{"formula": "La3PtBi2Sb (lanthanum platinum bismuth antimonide)", "sg": "R3m", "xc": "HSE06 with spin-orbit coupling", "bandgap calculated using HSE06 with SOC [eV]": 0.00, "signed inversion gap at the HSE06 level (positive if normal, negative if inverted) [eV]": -0.20}